r²SCAN run on Sr₂Cu₃O₅ (space group Immm) finished: net moment = 0.00 μB/formula unit
r²SCAN run on Bi₂InO₆ (space group P4₂/mnm) finished: net moment = 0.00 μB/formula unit
r2SCAN+SOC run on NaEuS₂ (space group R3̄m) finished: net moment = 5.98 μB/formula unit
r2SCAN+U run on FeScIn2O6 (space group R3) finished: net moment = 0.00 μB/formula unit